r2SCAN+rVV10 predicts that Bi2CuPtBa (space group P21/m) has a ρλ along the worst axis of 37.6 ×10⁻¹⁶ Ω m².

r2SCAN gives Y2GaSn (space group P21/m) a second-order elastic constant C46 of 13.9 GPa.

r2SCAN+rVV10 with independent particles and HSE06's gap predicts that Li2Sr5Ca10Si4S18 (space group P3m1) has a polarization-dependent absorption edge shift of 2.00 eV, an IPA optical dielectric constant of 5.08, a maximum theoretical power conversion efficiency (PCE) of a solar absorber layer 500 nm thick of 23.6 % and an optical absorption coefficient α at 589 nm of 1.41 per μm.

r2SCAN predicts that LaFeCo3B (space group P6/mmm) has a normalized volume derivative of the magnetic moment, (V/M)(dM/dV) of 1.58 and a bulk modulus of 147 GPa.

RPBE predicts that Zn2TeS (space group I-42d) has a hydrogen adsorption energy calculated with the RPBE functional of 1.38 eV.

HSE06 gives the (11-1) surface plane of Cd2Ge2As3P (space group C2) (As termination above Ge, from the bulk band edges) a conduction band minimum below the vacuum level of 4.42 eV.

r2SCAN predicts that CuSr2O3 (space group Immm) (-1.5% biaxial strain in the (100) plane) has a maximum distance from Sr to its first-shell neighbors of 2.630 Å and a lattice strain perpendicular to the (100) planes of 1.018 %.

PBEsol gives Sc2SiAl (space group Pmma) (remark: without LO-TO splitting) a maximum zone-center phonon frequency (no LO-TO splitting) of 342 cm⁻¹.

r2SCAN gives Pt2RhB (space group Pmmn) a partial DOS of Rh 4d states at EF per eV and Rh atom of 1.06, a partial DOS of Pt 5d states at EF per eV and Pt atom of 0.55 and a partial DOS of B 2p states at EF per eV and B atom of 0.10.

r2SCAN predicts that Tl3AsO4 (space group P63) (temperature: 300) has a lattice contribution to the c-axis thermal conductivity at 300 K from Boltzmann transport theory at the r2SCAN level of 0.97 W/mK.

PET-OMAD-S (machine-learned potential) gives PdYMgSi2 (space group F222) a mean atomic volume of 17.5 Å³ per atom.

r2SCAN+U predicts that 8H hexagonal perovskite TaCrBa2O6 has a one-dimensional rms displacement of Ba atoms at 298 K of 0.075 Å, a one-dimensional rms displacement of Cr atoms at 298 K of 0.056 Å, a one-dimensional rms displacement of Ta atoms at 298 K of 0.051 Å and a one-dimensional rms displacement of O atoms at 298 K of 0.078 Å.